Compound	Space group	System	measured	Functional	Remark	Result
rhombohedral Li₄Si₃(BF₄)₄F₁₂	R3	-	-	G0W0 with the Bethe-Salpeter equation (from r2SCAN)	-	calculated optical bandgap at the G0W0/BSE level 11.27 eV; lowest direct excitonic transition energy from G₀W₀ and the Bethe–Salpeter equation 11.27 eV; calculated exciton binding energy included in the optical gap 2.22 eV
monoclinic C₁₂H₂₂Br₂	C2/c	-	-	r2SCAN+rVV10	-	elastic constant C44 6.3 GPa; elastic constant C55 8.3 GPa; elastic constant C66 5.7 GPa; elastic constant C15 0.5 GPa; elastic constant C25 -0.7 GPa; elastic constant C35 0.5 GPa
monoclinic BiSb₇Te₁₂	C2/m	-	-	r2SCAN+rVV10	-	Bi 6s orbital occupancy per atom 2.0; centre of gravity of the occupied Bi 6s states with respect to the top of the valence band -11.25 eV; Bi 6p orbital occupancy per atom 2.6; Sb 5s orbital occupancy per atom 1.9; centre of gravity of the occupied Sb 5s states with respect to the top of the valence band -9.17 eV; Sb 5p orbital occupancy per atom 2.8
α2-Ti₃Al	-	-	band gap 0 eV (metallic, no gap)	TPSS	-	calculated Eg 0.00 eV
tetragonal NiPdZn₂	P4/mmm	-	-	DFT (r2SCAN)	-	magnitude of the Pd quadrupole coupling constant 82.6 MHz; highest ν_NQR(Pd) 24.8 MHz; principal EFG component Vzz at the Zn site -1.32 ×10²¹ V/m²; Zn-site field-gradient asymmetry parameter 0.00; magnitude of the Zn quadrupole coupling constant 3.91 MHz; highest ν_NQR(Zn) 1.17 MHz
tetragonal LaScAg₂	P4/mmm	-	-	DFT (r2SCAN)	-	bulk modulus B 68 GPa
Na4Li8Sn3Sb	P63mc	-	-	r2SCAN, for the best-conducting or the mean polarisation	above a zero of ε1 at 1.02 eV that is too damped to count	first plasmon energy Ep (best-conducting or mean polarisation) 11.10 eV
hexagonal MoN(112̄0) grown on orthorhombic Ag₂SO₄(001)	-	-	-	r2SCAN+rVV10	-	shortest interfacial contact distance 2.16 Å; interface dipole potential -0.63 eV
La6CP2Se3	C2/m	-	-	r2SCAN+rVV10	-	shortest La–C bond length 2.73 Å; shortest La–P bond length 2.94 Å; shortest La–Se bond length 3.03 Å
BiSb3Te6	R-3m	interstitial Sb	-	r2SCAN+rVV10 with HSE06 band edges	further charges may be stable	transition level ε(3+/1+) measured from the VBM 0.45 eV; transition level ε(3+/1+) measured down from the CBM 0.08 eV
monoclinic Ba₂SrPbSe₄	P2/m	+2.25% biaxial strain parallel to (001), zero out-of-plane strain	-	hybrid DFT (HSE06)	-	calculated Eg (direct) 2.914 eV
monoclinic Pd₃Au₈	C2/m	-	-	DFT (r2SCAN)	-	average QTAIM atomic volume of Pd 15.3 Å3; average QTAIM atomic volume of Au 17.3 Å3
monoclinic MnAlTe₄	P2/m	-	-	rev-vdW-DF2	-	total magnetic moment per atom 0.44 μ_B/atom
monoclinic C₅H₅NO₃SZn	P2₁/c	-	-	r2SCAN+rVV10	-	⟨q_Bader⟩(N) -1.36 e; ⟨q_Bader⟩(H) 0.11 e; ⟨q_Bader⟩(Zn) 1.35 e; ⟨q_Bader⟩(C) 0.18 e; ⟨q_Bader⟩(O) -1.36 e; ⟨q_Bader⟩(S) 2.62 e
monoclinic Cu₂CdGe₃S₈	P2	-	-	hybrid DFT (HSE06)	-	calculated Eg 2.03 eV
monoclinic AgBiO₂	P2₁/m	-	-	r2SCAN+rVV10	-	mh* (DOS) 9.5 m₀; VB effective density of states at 300 K 7.3e+20 cm⁻³; energy offset between the first and second valence bands 0.20 eV